First-principles data

Compound  Symmetry  Case  expt.  Functional  Remark  Result
rhombohedral DyOF  -  conduction electrons  -  r2SCAN + spin-orbit coupling  -  600 K Seebeck coefficient when doped to 1e+18 carriers per cubic centimeter -720 uV/K; 600 K Seebeck coefficient when doped to 1e+19 carriers per cubic centimeter -522 uV/K; 600 K Seebeck coefficient when doped to 1e+20 carriers per cubic centimeter -324 uV/K; 600 K Seebeck coefficient when doped to 1e+21 carriers per cubic centimeter -129 uV/K
Hf₂SnSTe₃Se₂  P1, triclinic  -  -  rev-vdW-DF2  doubtful: it includes the strain energy of another functional's geometry  Hf₂SnSSe₅–Hf₂SnSTe₅ mixing energy (Cm endmembers as reference) 9.462 meV per atom
K₂TeBr₂Cl₄(101) surface  P2₁/c, monoclinic  -  -  r2SCAN+rVV10  -  surface energy γ 0.14 J/m^2
Ti3MoIn2  Cmmm  -  -  DFT-r2SCAN  -  maximum ρλ over the transport axes 54.1 ×10⁻¹⁶ Ω m²
ZnAl₂SnN₄  Pm, monoclinic  -  -  DFT-r2SCAN  -  mass per unit volume 5.122 g/cc; average distance from each atom to its closest neighbor 1.919 Å; a-axis lattice constant 5.280 Å; cell parameter along the b axis 3.237 Å; unit cell dimension c 5.579 Å; angle between the a and c axes of the conventional cell 90.00 degrees
Sc4AuC2Bi  P-6m2  -  -  DFT-r2SCAN  -  fractional change in magnetic moment per fractional change in volume 1.59; bulk modulus under hydrostatic loading 102 GPa
SiO2  Cmc21  electrons  -  r2SCAN + spin-orbit coupling  -  900 K Seebeck coefficient when doped to 1e+18 carriers per cubic centimeter -565 uV/K; 900 K Seebeck coefficient when doped to 1e+19 carriers per cubic centimeter -368 uV/K; 900 K Seebeck coefficient when doped to 1e+20 carriers per cubic centimeter -178 uV/K
MgNb2O6  Pbcn  Ti on Nb's site  -  r2SCAN with HSE06 band edges  -  no-phonon line energy for electron trapping by the defect in charge state 0 4.17 eV
Mg₃GeS₄  Cmmm, orthorhombic  -  -  the study of doping limits (r2SCAN+rVV10, against HSE06's band edges)  -  p-type doping limit above the VBM -0.28 eV; n-type doping limit below the CBM 1.66 eV
monoclinic As₂Te₃  -  -  formation enthalpy -38 kJ/mol  revPBE  it relaxed far from the starting structure  heat of formation -0.01 eV/atom
RhPt₅  P4/mmm, tetragonal  biaxial ε_∥ = +3%, (001) plane  -  DFT-PBEsol  -  density of electronic states g(E) within roughly 0.2 eV on either side of the Fermi level 1.808 states/eV per atom; strain energy E_s 22.16 meV per atom; average in-plane stress (σ_xx + σ_yy)/2 (tensile > 0) 7.311 GPa
Li₂RhO₃  Immm, orthorhombic  -  -  BLYP  doubtful: it includes the strain energy of another functional's geometry  heat of formation -1.54 eV/atom
moskvinite-(Y) (KNa₂YSi₆O₁₅)  -  K-site Ba, under the most favorable growth conditions for the defect  -  r2SCAN with HSE06 band edges  further charges may be stable  formation energy for E_F in the middle of the band gap -1.08 eV
NiCuAg₃  Cm, monoclinic  at 4 GPa  -  MACE-MPA-0 (machine-learned potential)  -  atomic volume 14.9 Å3/atom
B5PAs3Sb  R3m  -0.5% biaxial strain in the (0001) plane  -  DFT-PBEsol  -  hole conductivity effective mass (directional harmonic mean) 0.295 mₑ; strain energy E_s 0.805 meV per atom; average in-plane stress (σ_xx + σ_yy)/2 (tensile > 0) -1.783 GPa
Fe2CoNi  P4/mmm  -  -  DFT-r2SCAN  -  atomic volume 11.4 Å3/atom
Na2(SH)(SeH)  Pmc21  -  -  DFT-r2SCAN  -  main component V_zz of the EFG tensor at Na -0.48 ×10²¹ V/m²; electric field gradient asymmetry η at the sodium nucleus 0.66; Na NQCC (absolute value) 1.19 MHz; highest Na NQR frequency 0.640 MHz; main component V_zz of the EFG tensor at Se 42.5 ×10²¹ V/m²; electric field gradient asymmetry η at the selenium nucleus 0.00
a-Nb₀.₆₃Ta₀.₃₇O₂.₅  -  -  -  r2SCAN+rVV10  a learned potential made the glass  constant-volume specific heat (harmonic approximation, 100 K) 0.168 J g⁻¹ K⁻¹; constant-volume specific heat (harmonic approximation, 150 K) 0.248 J g⁻¹ K⁻¹; constant-volume specific heat (harmonic approximation, 200 K) 0.309 J g⁻¹ K⁻¹; constant-volume specific heat (harmonic approximation, 250 K) 0.355 J g⁻¹ K⁻¹; constant-volume specific heat (harmonic approximation, 300 K) 0.390 J g⁻¹ K⁻¹; constant-volume specific heat (harmonic approximation, 400 K) 0.436 J g⁻¹ K⁻¹
β1-NiZn  P4/mmm  double counting: fixed, bands: pbesol, kelvin: 600  -  PBEsol+DMFT at 600 K with a fixed double counting, paramagnetic  -  paramagnetic DMFT band gap 0.0 eV; mass enhancement m*/m from DFT+DMFT 1.26; linear specific-heat coefficient γ (DMFT, per f.u.) 1.6 mJ/(mol K²); largest long-time local moment (z component, paramagnetic DMFT) 0.04 μ_B; largest unscreened (instantaneous) local moment along one axis within DMFT 0.91 μ_B
TaVO₅(100) [Pnma]/Si(111) [Fd-3m] junction  -  -  -  r2SCAN+rVV10  -  minimum distance across the interface d_min 1.67 Å
Sr₃ScInSb₄  P2/m, monoclinic  -  -  DFT-r2SCAN  -  net magnetic moment μ 0.00 μ_B/atom
Y2Te2S  Ibam  at 300 K  -  r2SCAN+rVV10  -  cutoff frequency for 50% of the phonon heat transport in 100 nm grains 70 cm^-1; cutoff frequency for 90% of the phonon heat transport in 100 nm grains 223 cm^-1
V₆SiSb(110) surface  Pm-3, cubic  V-terminated, with V and 2 V beneath  -  DFT-r2SCAN  -  WF 3.74 eV
Rb₂HgSe₂  Ibam, orthorhombic  -  -  r2SCAN+rVV10 shifted to the HSE06 gap  -  calculated absorption onset relative to the band gap 0.03 eV; optical absorption edge at 10 μm⁻¹ (direct transitions only) 2.95 eV; α at 589 nm (direct transitions only) 0.00 per μm; photovoltaic efficiency limit of a 0.5 μm film from direct optical transitions 16.8 %